Calculated properties

We ran r²SCAN+D3(BJ) on Al4S4TeSe (space group Cm) and found that its lowest Γ-point phonon frequency excluding acoustic modes (imaginary reported as negative) is 44.84 cm-1. We ran HSE06 on ZrScN (space group P-6m2) and found that its lowest Γ-point phonon frequency excluding acoustic modes (imaginary reported as negative) is 51.10 cm-1. When VZr2HfN4 (space group I4/mmm) is calculated with PET-OMat-S (machine-learned potential) (remark: not the ground state), the lowest Γ-point phonon frequency excluding acoustic modes (imaginary reported as negative) is -92.05 cm-1. We ran SevenNet-0 (machine-learned potential) on Ag2LaGeSi (space group I4mm) and found that its lowest Γ-point phonon frequency excluding acoustic modes (imaginary reported as negative) is 68.24 cm-1. We ran PBEsol on Al3PAsSb (space group P3m1) ((11-20) plane strained biaxially by +2.4%) and found that its lowest Γ-point phonon frequency excluding acoustic modes (imaginary reported as negative) is 53.74 cm-1, its lattice thermal conductivity (κxx + κyy + κzz)/3 at room temperature is 25.48 W m-1 K-1, its in-plane (⊥ c) lattice thermal conductivity at room temperature is 29.51 W m-1 K-1, its c-axis lattice thermal conductivity at room temperature is 17.43 W m-1 K-1 and its orientation-averaged phonon thermal conductivity at room temperature for isotopically pure material is 25.85 W m-1 K-1. We ran SevenNet-0 (machine-learned potential) on HfPd6Zn (space group P4/mmm) (+0.75% biaxial strain in the (001) plane) and found that its lowest Γ-point phonon frequency excluding acoustic modes (imaginary reported as negative) is 76.34 cm-1. When V2NAs (space group P63/mmc) is calculated with HSE06, the lowest Γ-point phonon frequency excluding acoustic modes (imaginary reported as negative) is 115.1 cm-1. When Zn3CdSe3Te (space group R3m) is calculated with LDA, the lowest Γ-point phonon frequency excluding acoustic modes (imaginary reported as negative) is 31.97 cm-1. When In2Al5As4Bi3 (space group R3m) is calculated with MACE-MPA-0 (machine-learned potential), the lowest Γ-point phonon frequency excluding acoustic modes (imaginary reported as negative) is 17.91 cm-1. When AlInTe3 (space group P21/m) (shear strain of +2.4% between the [010] and [001] directions) is calculated with HSE06+D3, the lowest Γ-point phonon frequency excluding acoustic modes (imaginary reported as negative) is 13.70 cm-1. We ran PBEsol on GaMg2AuO4 (space group I-42m) and found that its lowest Γ-point phonon frequency excluding acoustic modes (imaginary reported as negative) is -57.97 cm-1. We ran PBEsol on Ga5InBAs7 (space group R3m) (-3% uniaxial strain parallel to [0001]) and found that its lowest Γ-point phonon frequency excluding acoustic modes (imaginary reported as negative) is 31.40 cm-1. When SiH3Br (space group Cmc21) (under 4 GPa pressure) is calculated with HSE06+D3, the lowest Γ-point phonon frequency excluding acoustic modes (imaginary reported as negative) is 56.64 cm-1. We ran PET-OMAD-S (machine-learned potential) on HfCu2BaSe4 (space group I222) and found that its lowest Γ-point phonon frequency excluding acoustic modes (imaginary reported as negative) is -42.37 cm-1. We ran r2SCAN on NaAgF6 (space group R-3m) (at 1.5 GPa) and found that its lowest Γ-point phonon frequency excluding acoustic modes (imaginary reported as negative) is -69.67 cm-1. When ZnCd2Te3 (space group Cmc21) is calculated with PET-OMat-S (machine-learned potential), the lowest Γ-point phonon frequency excluding acoustic modes (imaginary reported as negative) is 27.29 cm-1, the lattice thermal conductivity (κxx + κyy + κzz)/3 at room temperature is 3.396 W m-1 K-1 and the orientation-averaged phonon thermal conductivity at room temperature for isotopically pure material is 3.441 W m-1 K-1.